Calculated properties

Crystal	Symmetry	Theory	Result
MgB$_{2}$F$_{8}$	C2/m	r2SCAN+rVV10	volume of the unit cell 242.2 Å³; number of formula units Z 2
Sn$_{3}$GaHf$_{5}$	P6$_{3}$/mcm	MACE-MPA-0 (machine-learned potential)	unit-cell volume 373.9 Å³; number of formula units Z 2
GaBaGeF	P4/nmm	SevenNet-0 (machine-learned potential)	conventional cell volume 183.4 Å³; number of atoms in the cell 8; volume per atom 22.93 Å³
Ga$_{3}$RhLa	I4mm	r2SCAN	volume of the conventional unit cell 197.6 Å³; number of atoms in the cell 10
ZnRa$_{2}$SO$_{6}$	Fm$\bar{3}$m	PBEsol	volume of the unit cell 502.7 Å³; number of atoms in the cell 40
Zr$_{2}$GdLaO$_{7}$	Imma	r2SCAN	unit-cell volume 611.6 Å³; number of formula units Z 4
S1 Se1 Sn3 Te1	Cm	PBE0-1/3	volume of the unit cell 348.9 Å³; number of formula units Z 2; volume per atom 29.07 Å³
KLaSn2O6	I-42m	PBE	cell volume 274.8 Å³; number of formula units Z 2; volume per atom 13.74 Å³
W2Mo	I4/mmm	EAM (force field)	unit cell volume (6 atoms) 95.33 Å³
Ti4Si2N7	R-3m	r2SCAN	cell volume (hexagonal axes) 390.4 Å³; number of formula units Z 3; volume per atom 10.01 Å³
SnSe$_{2}$	P2$_{1}$/c	HSE06+D3	unit cell volume (24 atoms) 711.8 Å³
Ag3AsS4	Pmn21	HSE06	unit-cell volume 368.8 Å³; number of atoms in the cell 16